Crystal; Space group; Functional; Result
monoclinic ClH2Na2Sb; Pm; DFT-PBE; "unit cell volume 140.4 Å³; number of atoms in the cell 6"
CsKPdC2; P3m1; DFT (r2SCAN); unit cell volume (5 atoms) 135.2 Å³
monoclinic ordered Si0.5Ge0.5; Cm; DFT-PBEsol; "unit cell volume 342.7 Å³; number of atoms in the cell 16; volume per atom 21.42 Å³"
orthorhombic BiLaO4Zn; Pca21; r²SCAN+rVV10; "unit cell volume 857.9 Å³; number of formula units Z 8; volume per atom 15.32 Å³"
triclinic GaMgSScSe2Te; P1; PET-MAD-S 1.6 (machine-learned potential); "unit cell volume (7 atoms) 197.3 Å³; volume per atom 28.19 Å³"
trigonal Bi2CoZr; P3m1; DFT (r2SCAN); "unit cell volume 187.7 Å³; number of formula units Z 2; volume per atom 23.46 Å³"
monoclinic Pt4SrY4; C2/m; DFT (r2SCAN); unit cell volume (18 atoms) 461.7 Å³
RbSc2B2O2; P-6m2; DFT (r2SCAN); "unit cell volume 88.13 Å³; number of atoms in the cell 7"
orthorhombic Br3Cl3Cs3KRb2; Cmm2; DFT-PBE; "unit cell volume (24 atoms) 875.7 Å³; volume per atom 36.49 Å³"
monoclinic AsIn8N4P2Sb; Cm; DFT-PBEsol; unit cell volume (Z = 2) 677.4 Å³
In2SeS; Pmn21; rVV10; "unit cell volume 464.7 Å³; number of formula units Z 4; volume per atom 29.04 Å³"
orthorhombic YbCl2 (ytterbium dichloride); Pbca; BLYP; "unit cell volume 658.8 Å³; number of formula units Z 8; volume per atom 27.45 Å³"
tetragonal ReSiW2; P42/mmc; DFT (r2SCAN); "unit cell volume 116.7 Å³; number of formula units Z 2"
tetragonal Pd3Se4Th; P42/mmc; r²SCAN+rVV10; "unit cell volume 343.7 Å³; number of atoms in the cell 16; volume per atom 21.48 Å³"
rhombohedral AuBa; R-3m; BEEF-vdW; "unit cell volume (hexagonal axes) 513.8 Å³; number of atoms in the cell 12"
rhombohedral AgInTe2 (silver indium ditelluride); R3m; PET-OMat-S (machine-learned potential); unit cell volume (hexagonal axes, Z = 3) 423.7 Å³